Calculated properties

Task: estimate the DFT-r2SCAN result for FePd6Au5 (space group Cmmm).
Answer: enthalpy of formation -0.12 eV atom⁻¹

Task: estimate the MACE-MPA-0 (machine-learned potential) result for RbKBaSnI6 (space group R3).
Answer: enthalpy of formation -1.43 eV atom⁻¹

Task: estimate the DFT-HSE06 result for ScPdCu4 (space group F-43m).
Answer: enthalpy of formation -0.37 eV atom⁻¹

Task: estimate the PET-OMAD-S (machine-learned potential) result for CdMg<sub>3</sub>Ca<sub>2</sub>Sb<sub>4</sub> (space group Cm).
Answer: enthalpy of formation -0.67 eV atom⁻¹

Q: What does DFT-r2SCAN give for ZnBa<sub>3</sub>Si<sub>3</sub> (space group Imm2)?
A: The enthalpy of formation is -0.49 eV atom⁻¹.

Q: What does DFT-r2SCAN give for La<sub>2</sub>O<sub>3</sub> (space group R-3)?
A: The enthalpy of formation is -3.58 eV atom⁻¹.
Experimentally, La2O3 (A-type, P-3m1) has a formation enthalpy of -1793.7 kJ/mol (298 K).

Q: What does DFT-r2SCAN give for Ga<sub>2</sub>VTi<sub>5</sub> (space group P-4m2)?
A: The enthalpy of formation is -0.32 eV atom⁻¹.

Q: What does vdW-DF3-opt1 give for Ti<sub>2</sub>NAs (space group R3m)?
A: The enthalpy of formation is -1.44 eV atom⁻¹.

Q: What does DFT-r2SCAN give for NaEuS<sub>2</sub>O<sub>8</sub> (space group P2<sub>1</sub>/m)?
A: The enthalpy of formation is -2.09 eV atom⁻¹.

Task: estimate the optB88-vdW result for TiOCl (space group Pmmn).
Answer: enthalpy of formation -2.59 eV atom⁻¹
When it is measured, the formation enthalpy is -180 kcal/mol (298 K).

Q: What does r2SCAN+rVV10 give for Ga<sub>2</sub>Ni<sub>2</sub>ScLa (space group P-3m1)?
A: The enthalpy of formation is -0.63 eV atom⁻¹.

Task: estimate the r2SCAN+rVV10 result for hexagonal BiNa<sub>3</sub> (space group P6<sub>3</sub>/mmc).
Answer: enthalpy of formation -0.49 eV atom⁻¹
As measured, it has a formation enthalpy of -190.5 kJ/mol.

Q: What does DFT-HSE06 give for SnBeAsP (space group Cc)?
A: The enthalpy of formation is -0.27 eV atom⁻¹.

Q: What does mBEEF give for Ti<sub>3</sub>SiC<sub>4</sub> (space group P-6m2) (remark: doubtful: it includes the strain energy of another functional's geometry)?
A: The enthalpy of formation is 0.20 eV atom⁻¹.

Q: What does MACE-MPA-0 (machine-learned potential) give for MnNb<sub>2</sub>Zr (space group P4/mmm)?
A: The enthalpy of formation is 0.01 eV atom⁻¹.

Task: estimate the PET-MAD-S 1.6 (machine-learned potential) result for Mg6InAl (space group P4/mmm).
Answer: enthalpy of formation -0.06 eV atom⁻¹

Q: What does DFT-r2SCAN give for PdCoSrAs<sub>2</sub> (space group I-4m2)?
A: The enthalpy of formation is -0.68 eV atom⁻¹.

Task: estimate the DFT-r2SCAN result for Ni2PdCu (space group P4/mmm).
Answer: enthalpy of formation 0.03 eV atom⁻¹

Task: estimate the rev-vdW-DF2 result for PtTi<sub>2</sub>S<sub>6</sub> (space group P-3m1).
Answer: enthalpy of formation -1.13 eV atom⁻¹

Q: What does r2SCAN+rVV10 give for a randomly mixed alloy of Cd<sub>x</sub>Zn<sub>1−x</sub>GeAs<sub>2</sub> (x = 0.375) (space group I-42d)?
A: The enthalpy of formation is -0.18 eV atom⁻¹.

Q: What does DFT-r2SCAN give for Tl<sub>2</sub>LiNaF<sub>8</sub> (space group P2/m)?
A: The enthalpy of formation is -2.37 eV atom⁻¹.

Q: What does PET-MAD-S 1.6 (machine-learned potential) give for ZnAl3 (space group C2/m)?
A: The enthalpy of formation is 0.02 eV atom⁻¹.

Task: estimate the DFT-r2SCAN result for Pd5AgP2 (space group Immm).
Answer: enthalpy of formation -0.40 eV atom⁻¹

Q: What does DFT-r2SCAN give for Mn<sub>3</sub>Cr<sub>3</sub>P<sub>2</sub> (space group C2)?
A: The enthalpy of formation is -0.34 eV atom⁻¹.